DFT results

At the r2SCAN+rVV10 level, Al₂K₂As₂O₇ (R-3m) shows a net magnetic moment of 0.00 μB per atom.